Task: estimate the r²SCAN result for stannite-type copper zinc tin sulphide.
Answer: ε_s 12.0

Q: What does r²SCAN give for AmO3H3 (space group P63/m)?
A: The number of 6d electrons per americium atom in filled states is 1.1, the americium 6d band centre (filled states only, valence band top at zero) is -4.88 eV, the number of 5f electrons per americium atom in filled states is 6.2, the americium 5f band centre (filled states only, valence band top at zero) is -0.55 eV, the number of 2p electrons per oxygen atom in filled states is 4.9 and the oxygen 2p band centre (filled states only, valence band top at zero) is -4.45 eV.

Q: What does r2SCAN+rVV10 give for the tetragonal ZnF2 (100)/cubic CaO (100) interface?
A: The W_sep is 0.363 J m-2, the closest atomic contact across the interface is 2.47 Å and the interface dipole (ID) is 0.786 eV.

Q: What does HSE06 + SOC give for p-type transport in CuSbS3 (space group R-3)?
A: The thermoelectric power at 900 K and a carrier density of 1e+18 cm⁻³ is 347 uV/K, the thermoelectric power at 900 K and a carrier density of 1e+19 cm⁻³ is 545 uV/K, the thermoelectric power at 900 K and a carrier density of 1e+20 cm⁻³ is 355 uV/K and the thermoelectric power at 900 K and a carrier density of 1e+21 cm⁻³ is 160 uV/K.